DFT results

hexagonal Cl<sub>3</sub>KNi in P6<sub>3</sub>/mmc, No. 194 | r2SCAN+U | m<sub>e</sub>* (∥ ab) 6.8 mₑ | electron mass parallel to the c-axis 28 mₑ
FrLiZnS2 in I-4m2 | r2SCAN | m<sub>e</sub>* (∥ ab) 0.23 mₑ | electron mass parallel to the c-axis 0.30 mₑ